Crystal	Space group	Method	Result
TmMn4Si2	P42/mnm	r2SCAN	volume of the conventional unit cell (Z = 2) 218.1 Å³
Li7O2I3	I4/mmm	PBEsol	unit cell volume (24 atoms) 389.5 Å³